r2SCAN gives AlCuS2 (F-43m) a cell volume (64 atoms) of 1181 Å³. rev-vdW-DF2 gives B2N3Sc (Cmcm) a volume of the unit cell of 219.9 Å³ and a number of atoms in the cell of 24. MS2 predicts that chalcopyrite CuGaSe2 has a unit cell volume of 346.7 Å³ and a number of atoms in the cell of 16. r2SCAN+rVV10 predicts that S5Sc2 (P-1) has a volume of the unit cell of 1389 Å³ and a number of atoms in the cell of 63. r2SCAN+D3(BJ) gives body-centered tetragonal OZn a cell volume of 97.46 Å³ and a number of formula units Z of 4. LDA predicts that CuLaSc2 (P4mm) has a volume of the unit cell of 88.45 Å³ and a number of atoms in the cell of 4. MACE-MPA-0 (machine-learned potential) predicts that PbTiH4 (R-3m) has a unit cell volume (hexagonal axes, Z = 3) of 201.6 Å³. r2SCAN gives TiIrO4 (Cmmm) a unit cell volume of 127.2 Å³, a number of atoms in the cell of 12 and a volume per atom of 10.60 Å³.